With SOGGA11-X, we obtain for InAl5As4Sb2 (P3m1) a theoretical smallest direct gap of 1.821 eV.
Calculations on PbHfSiO5 (C2/c) with SCAN0 yield a theoretical smallest direct gap of 5.790 eV.
With TASK, we obtain for Cd5PbSSe5 (R3) (on the lattice of Cd5HgSSe5) (remark: doubtful: a control may not isolate what it is meant to, or may not be quite as described) a theoretical smallest direct gap of 2.566 eV.
With HSE06, we obtain for the (11-20) surface plane of KScS2 (R-3m) (9.5 Å film) a theoretical smallest direct gap of 2.745 eV.
Calculations on a sheet of TlNbOBr4 (C2) (2 layers) with HSEsol yield a theoretical smallest direct gap of 2.213 eV and a hole mass (harmonic mean over directions) of 0.505 m_e.
Calculations on Sn2Pb2S2TeSe (Pm) (+2.4% uniaxial strain along [100]) with evGW0@r²SCAN yield a theoretical smallest direct gap of 1.476 eV.
With HSE06, we obtain for RbLiSnCl6 (P312) (-0.8% biaxial strain in the (0001) plane) a theoretical smallest direct gap of 4.522 eV, an energy relative to the unstrained cell of 0.354 meV/atom and a mean in-plane stress, positive in tension of -0.231 GPa.
With HSE06, we obtain for Na3In2GaO6 (P-31m) (+1% uniaxial strain along [0001]) a theoretical smallest direct gap of 3.797 eV.